Simulation summary

r²SCAN run on Na2Cu2F7 (No. 15) finished: density = 3.83 g/cm^3, decomposition energy (negative if stable) = -15 meV per atom, energy of cohesion = 3.72 eV atom⁻¹, density of states at the Fermi energy = 0.12 per eV per atom
PBEsol run on Ti2CS (No. 194), under biaxial strain of +1% in the (0001) plane finished: phonon-induced electrical resistivity parallel to the basal plane at 300 K = 14.90 micro-ohm cm, 300 K lattice-scattering resistivity along c = 18.75 micro-ohm cm, electron-phonon coupling strength λ = 0.115, mean free path l_e of conduction electrons at 300 K = 19.50 nm; vs lab value: unstrained Ti2CS (211 MAX phase, P63/mmc): resistivity 52 μΩ cm (300 K); unstrained Ti2CS (MAX phase, P63/mmc): resistivity 52 μΩ cm (300 K, residual resistivity ratio 2.3)
PET-OMat-S+D3(BJ) (machine-learned potential) run on ordered BiSbS1.5Te1.5 (No. 8), isolated sheet, thickness of 2 layers finished: cleavage energy = 0.37 J/m²
PET-MAD-S 1.6 (machine-learned potential) run on C11b TaNi2, under uniaxial strain of -1% in the [110] direction finished: strain energy = 1.293 meV per atom, uniaxial stress (+ tensile, − compressive) = -3.215 GPa